{"formula": "Ce6PuMg2", "sg": "C2/m", "xc": "r2SCAN", "main component Vzz of the EFG tensor at Mg [×10²¹ V/m²]": -0.20, "Mg quadrupolar asymmetry parameter ηQ": 0.95, "magnitude of the Mg quadrupole coupling constant [MHz]": 0.975, "position of the highest-frequency peak in the magnesium NQR spectrum [MHz]": 0.260}
{"formula": "MoFeSb", "sg": "F-43m", "xc": "r2SCAN", "Mo atomic magnetic moment μ(Mo) [μB]": 0.66, "Fe atomic magnetic moment μ(Fe) [μB]": 0.13}
{"formula": "LaHfBiO6", "sg": "P312", "xc": "PBEsol", "electron band mass [m0]": 0.56}
{"formula": "diamond(111)–ReO3 interface", "xc": "r2SCAN with HSE06 band edges", "remark": "this method failed its lab check", "n-type Schottky barrier height [eV]": 4.08, "p-type Schottky barrier height [eV]": 1.22}